First-principles data

TlPb3BiO5 (P4/nmm) was studied in r2SCAN+rVV10, where its volume of the unit cell (Z = 2) equals 396.4 Å³ and its volume per atom equals 19.82 Å³.

GaP was studied in PBEsol+D3, where its volume of the unit cell (Z = 4) equals 162.4 Å³.